{"compound": "neodymium ditelluride (NdTe₂)", "space_group": "I4/mmm", "method": "GGA-PBE", "volume of the unit cell (Z = 4) [Å³]": 375.0, "volume per atom [Å³]": 31.25}
{"compound": "UTa₅Si₃", "space_group": "Fmmm", "method": "GGA-PBE", "volume of the unit cell (Z = 8) [Å³]": 1218, "volume per atom [Å³]": 16.92}
{"compound": "MgZnTe2", "space_group": "P3m1", "method": "GGA-PBE", "volume of the unit cell [Å³]": 383.3, "number of formula units Z": 3}
{"compound": "LaZrP₂", "space_group": "R3̄m", "method": "r²SCAN", "volume of the unit cell (hexagonal axes, Z = 3) [Å³]": 269.3}
{"compound": "ferropseudobrookite (iron dititanate)", "method": "GGA-PBEsol", "volume of the unit cell (Z = 4) [Å³]": 361.7}
{"compound": "Zr6AlGa2N3", "space_group": "C2/m", "method": "HSE", "volume of the unit cell [Å³]": 385.2, "number of formula units Z": 2}
{"compound": "Ti₃AlN", "space_group": "P4/mbm", "method": "r²SCAN", "volume of the unit cell (Z = 2) [Å³]": 138.6, "volume per atom [Å³]": 13.86}
{"compound": "scandium oxyfluoride (ScOF)", "space_group": "F4̄3m", "method": "B1WC", "volume of the unit cell [Å³]": 126.1, "number of atoms in the cell": 12}
{"compound": "PbZn₃S₃Te", "space_group": "R3m", "method": "PET-OMat-S (machine-learned potential)", "volume of the unit cell (hexagonal axes) [Å³]": 599.6, "number of formula units Z": 3}
{"compound": "Be₆BPO₄N₄", "space_group": "Pnma", "method": "r2SCAN+rVV10", "volume of the unit cell (64 atoms) [Å³]": 452.5}
{"compound": "In₃Se₂S", "space_group": "P3m1", "method": "r2SCAN+D3(BJ)", "volume of the unit cell [Å³]": 341.4, "number of atoms in the cell": 12}
{"compound": "Pt₃P₂Se₂", "space_group": "I2₁3", "method": "MACE-MPA-0 (machine-learned potential)", "volume of the unit cell [Å³]": 641.4, "number of atoms in the cell": 28}